DFT results

Task: estimate the DFT-r2SCAN result for O6 Pb1 Ra2 Te1 (Fm-3m, No. 225).
Answer: electrons per atom (filled shells, Pb 6s) 1.8, band centre from the valence band top (filled shells, Pb 6s) -5.46 eV, electrons per atom (filled shells, Pb 6p) 1.0, band centre from the valence band top (filled shells, Pb 6p) -4.68 eV, electrons per atom (filled shells, Te 5s) 0.7 and band centre from the valence band top (filled shells, Te 5s) -9.83 eV

Q: What does HSE06+BSE give for cesium cyanide (Cc, No. 9) (at 0.5 GPa)?
A: The binding energy of the lowest direct exciton is 2.434 eV, the energy of the lowest bright exciton is 4.114 eV and the refractive index at 589 nm with excitons is 1.615.

Task: estimate the r²SCAN+rVV10 result for Cl8 Li2 Na1 Pu1 (P-1, No. 2).
Answer: hole mass (at 7° from b) 4.3 m_e, hole mass (at 16° from [1−11]) 42 m_e and hole mass (at 19° from [10−1]) 46 m_e

Q: What does r²SCAN + SOC give for As1 Bi1 Te3 (P2_1/m, No. 11) (remark: The undoped crystal's own electrons and holes change the coefficient by 10 μV/K or more up to 10¹⁸ per cm³ at 300 K, up to 10²⁰ at 600 K and up to 10²⁰ at 900 K, and the second set's often at heavier doping and lower temperature too. Those values, of which some even have their sign reversed, hang on the gap, and on giving electrons and holes the same relaxation time. r2SCAN usually makes a gap too narrow. HSE06 gives these bands a gap of 0.40 eV)?
A: The undoped conductivity over relaxation time (300 K) is 0.019 ×10¹⁸ per Ω m s, the undoped conductivity over relaxation time (600 K) is 0.82 ×10¹⁸ per Ω m s and the undoped conductivity over relaxation time (900 K) is 3.2 ×10¹⁸ per Ω m s.

Q: What does r²SCAN+U give for Co2 Mg1 O6 Sb1 (R3, No. 146) (at 300 K)?
A: The frequency below which heat is carried (50%) is 75 cm-1 and the frequency below which heat is carried (90%) is 150 cm-1.

Task: estimate the r²SCAN+rVV10 result for Na2 Rb1 Se4 Ta1 (I-42m, No. 121).
Answer: energy above hull 23 meV/atom, cohesive energy 3.98 eV/atom, density 4.22 g/cm³ and formation energy with spin-orbit coupling -1.201 eV/atom

Task: estimate the r²SCAN+rVV10 result for ML PdSe2 contacted by Cd(0001).
Answer: unrelaxed work of separation 0.509 J/m², spacing 2.93 Å, work function of the contact 3.89 eV and change of vacuum level on adding the sheet 0.493 eV

Q: What does DFT-r2SCAN give for Sc5Co4Pt (P4/mmm)?
A: The sizes of spin moments (with spin-orbit coupling, Co) is 1.22 μB and the net spin moment (with spin-orbit coupling) is 1.34 μB per formula unit.

Q: What does DFT-HSE06 give for the H–C complex (H_i–C_Al) in corundum (alumina) (remark: C_Al–H_i(-2) has rearranged away from the named sites; the host may rearrange around C_Al–H_i(-3))?
A: The transition level above valence band (-2/-3) is 6.51 eV and the transition level below conduction band (-2/-3) is 1.59 eV.

Q: What does SCAN give for Co1 Si1 V1 (P-62m, No. 189) (remark: doubtful: it includes the strain energy of another functional's geometry)?
A: The formation energy is -0.5 eV per atom.

Task: estimate the PET-OMat-S (machine-learned potential) result for Co2 Mo1 (Immm, No. 71) (+1% biaxial strain in the (001) plane) (remark: without LO-TO splitting).
Answer: highest zone-center phonon frequency 218 cm⁻¹

Q: What does r²SCAN+rVV10 give for CsLiTl2Br8 (R32)?
A: The hole mass (in the ab plane) is 1.8 m_e and the hole mass (along c) is 4.8 m_e.